Calculations on CdZnSSe [P3m1] with LDA yield a unit-cell volume of 366.7 Å³, a number of formula units Z of 4 and a volume per atom of 22.92 Å³.
With PBE, we obtain for HfZrNbN3 [Imm2] a volume of the unit cell of 138.5 Å³ and a number of formula units Z of 2.
Calculations on Ba28In11 [Imm2] with r2SCAN yield a unit cell volume (78 atoms) of 3686 Å³.
With r2SCAN, we obtain for ThSn2O6 [P-31m] a volume of the unit cell of 125.2 Å³ and a number of formula units Z of 1.
Calculations on IrZn2 [Fm-3m] with revTPSS yield a cell volume V (12 atoms) of 192.2 Å³.
With PBEsol+D3, we obtain for CaZn2SSe2 [I-4m2] a unit-cell volume (12 atoms) of 294.5 Å³ and a volume per atom of 24.54 Å³.
With PET-OMat-S (machine-learned potential), we obtain for ordered Si0.5Ge0.25Sn0.25 [P3m1] a cell volume of 98.89 Å³, a number of atoms in the cell of 4 and a volume per atom of 24.72 Å³.
With PBEsol, we obtain for Ni4RhTe4 [Fm-3m] a conventional cell volume of 1435 Å³ and a number of formula units Z of 8.
With PBEsol, we obtain for cubic CsPbF3 [Pm-3m] a unit cell volume of 111.2 Å³ and a number of formula units Z of 1.
Calculations on Al2MoO6 [P42/mnm] with r2SCAN yield a cell volume (Z = 2) of 172.4 Å³ and a volume per atom of 9.580 Å³.
Calculations on Zr2SiGeO8 [I-4m2] with r2SCAN yield a unit cell volume of 273.4 Å³ and a number of formula units Z of 2.
Calculations on PtGe3S4Se2Te2 [P1] with rVV10 yield a unit-cell volume (12 atoms) of 277.1 Å³ and a volume per atom of 23.09 Å³.